DFT results

| formula | symmetry | functional | G-modulus [GPa] | modulus of elasticity [GPa] | Poisson's ratio ν | crystal density [g/cm³] | bulk modulus [GPa] | universal anisotropy index (5G_V/GR + KV/KR − 6) |
|---|---|---|---|---|---|---|---|---|
| rhombohedral RbEuO₂ | R3̄m | r²SCAN | 42.9 | 109 | 0.27 | 6.22 | 77.2 | 0.66 |
| orthorhombic Ca₃Rh₈B₆ | Fmmm | r²SCAN | 95.6 | 244 | 0.28 | 7.36 | 181 | 0.14 |